Simulation summary

* Br8 Ce1 Na2 Sn1 in P2/m, monoclinic: r2SCAN+rVV10 number of 5d electrons per cerium atom in filled states 1.7, number of 5s electrons per tin atom in filled states 1.7, centre of gravity of the occupied Sn 5s states with respect to the Fermi energy -5.76 eV, number of 5p electrons per tin atom in filled states 1.6
* Y6InAl5 in Immm: DFT-r2SCAN number of 4d electrons per yttrium atom in filled states 2.2, centre of gravity of the occupied Y 4d states with respect to the Fermi energy -2.14 eV, number of 5s electrons per indium atom in filled states 1.1, centre of gravity of the occupied In 5s states with respect to the Fermi energy -6.16 eV, number of 5p electrons per indium atom in filled states 2.2, centre of gravity of the occupied In 5p states with respect to the Fermi energy -2.44 eV
* Cr1 Cu1 Ti2 in P4/mmm, tetragonal: DFT-r2SCAN number of 3d electrons per titanium atom in filled states 2.9, centre of gravity of the occupied Ti 3d states with respect to the Fermi energy -1.72 eV, number of 3d electrons per chromium atom in filled states 5.2, centre of gravity of the occupied Cr 3d states with respect to the Fermi energy -1.81 eV, number of 3d electrons per copper atom in filled states 9.6, centre of gravity of the occupied Cu 3d states with respect to the Fermi energy -3.57 eV
* As4 Ba2 Pd3 Sc1 in P-4m2, tetragonal: DFT-r2SCAN number of 4s electrons per arsenic atom in filled states 1.7, centre of gravity of the occupied As 4s states with respect to the Fermi energy -10.92 eV, number of 4p electrons per arsenic atom in filled states 4.0, centre of gravity of the occupied As 4p states with respect to the Fermi energy -2.97 eV
* Fe2Pt5Ge in Pbam: DFT-r2SCAN number of 3d electrons per iron atom in filled states 6.4, centre of gravity of the occupied Fe 3d states with respect to the Fermi energy -3.82 eV, number of 5d electrons per platinum atom in filled states 9.0, centre of gravity of the occupied Pt 5d states with respect to the Fermi energy -4.01 eV, number of 4s electrons per germanium atom in filled states 1.4, centre of gravity of the occupied Ge 4s states with respect to the Fermi energy -10.37 eV
* Al2 Ga3 Zn3 in P-1, triclinic: DFT-r2SCAN number of 3d electrons per zinc atom in filled states 9.9, centre of gravity of the occupied Zn 3d states with respect to the Fermi energy -7.90 eV, number of 4s electrons per gallium atom in filled states 1.3, centre of gravity of the occupied Ga 4s states with respect to the Fermi energy -6.13 eV, number of 4p electrons per gallium atom in filled states 2.5, centre of gravity of the occupied Ga 4p states with respect to the Fermi energy -4.08 eV
* Pd5AuAs2 in Immm: DFT-r2SCAN number of 4p electrons per arsenic atom in filled states 3.4, centre of gravity of the occupied As 4p states with respect to the Fermi energy -4.64 eV
* Ag1 Cu1 Ga2 Sc4 in R-3m, rhombohedral: DFT-r2SCAN number of 3d electrons per scandium atom in filled states 1.8, centre of gravity of the occupied Sc 3d states with respect to the Fermi energy -1.90 eV, number of 3d electrons per copper atom in filled states 9.7, centre of gravity of the occupied Cu 3d states with respect to the Fermi energy -3.23 eV, number of 4d electrons per silver atom in filled states 9.7, centre of gravity of the occupied Ag 4d states with respect to the Fermi energy -5.45 eV
* Y2Co2Al in Immm: DFT-r2SCAN number of 4d electrons per yttrium atom in filled states 2.1, centre of gravity of the occupied Y 4d states with respect to the Fermi energy -2.05 eV, number of 3d electrons per cobalt atom in filled states 7.8, centre of gravity of the occupied Co 3d states with respect to the Fermi energy -2.13 eV, number of 3p electrons per aluminum atom in filled states 2.6, centre of gravity of the occupied Al 3p states with respect to the Fermi energy -2.40 eV
* C10H12O3 in P-1: r2SCAN+rVV10 number of 2p electrons per carbon atom in filled states 2.7, band center ε_2p − E_VBM of occupied C states -5.02 eV, number of 1s electrons per hydrogen atom in filled states 0.6, band center ε_1s − E_VBM of occupied H states -5.40 eV, number of 2p electrons per oxygen atom in filled states 4.5, band center ε_2p − E_VBM of occupied O states -4.98 eV
* KNaCuF6 in P312: DFT-r2SCAN number of 3p electrons per potassium atom in filled states 6.0, band center ε_3p − E_VBM of occupied K states -9.69 eV, number of 3d electrons per copper atom in filled states 8.5, band center ε_3d − E_VBM of occupied Cu states -4.29 eV, number of 2p electrons per fluorine atom in filled states 5.6, band center ε_2p − E_VBM of occupied F states -1.98 eV
* Na6 O25 Se2 W6 in C2, monoclinic: DFT-r2SCAN number of 5d electrons per tungsten atom in filled states 3.1, band center ε_5d − E_VBM of occupied W states -4.51 eV, number of 4p electrons per selenium atom in filled states 2.1, band center ε_4p − E_VBM of occupied Se states -4.61 eV, number of 2p electrons per oxygen atom in filled states 4.9, band center ε_2p − E_VBM of occupied O states -2.78 eV
* C10H12Br4Cl2CuN2O in P-1, triclinic: r2SCAN+rVV10 number of 2p electrons per nitrogen atom in filled states 3.2, band center ε_2p − E_VBM of occupied N states -7.23 eV, number of 1s electrons per hydrogen atom in filled states 0.6, band center ε_1s − E_VBM of occupied H states -6.77 eV, number of 3d electrons per copper atom in filled states 9.4, band center ε_3d − E_VBM of occupied Cu states -1.88 eV
* Ag1 Ti2 V1 in P4/mmm, tetragonal: DFT-r2SCAN number of 3d electrons per titanium atom in filled states 2.9, centre of gravity of the occupied Ti 3d states with respect to the Fermi energy -1.35 eV, number of 3d electrons per vanadium atom in filled states 4.0, centre of gravity of the occupied V 3d states with respect to the Fermi energy -1.33 eV, number of 4d electrons per silver atom in filled states 9.7, centre of gravity of the occupied Ag 4d states with respect to the Fermi energy -5.42 eV
* C20H12FeN8Pd in P-1, triclinic: r2SCAN+rVV10 number of 3d electrons per iron atom in filled states 6.5, band center ε_3d − E_VBM of occupied Fe states -1.06 eV, number of 4d electrons per palladium atom in filled states 8.8, band center ε_4d − E_VBM of occupied Pd states -3.76 eV, number of 2p electrons per carbon atom in filled states 2.6, band center ε_2p − E_VBM of occupied C states -5.57 eV
* Np1 O6 Pa1 V1 in P-31c, trigonal: r2SCAN+U number of 5f electrons per neptunium atom in filled states 3.7, band center ε_5f − E_VBM of occupied Np states -1.67 eV, number of 3d electrons per vanadium atom in filled states 3.1, band center ε_3d − E_VBM of occupied V states -2.46 eV, number of 2p electrons per oxygen atom in filled states 4.7, band center ε_2p − E_VBM of occupied O states -3.86 eV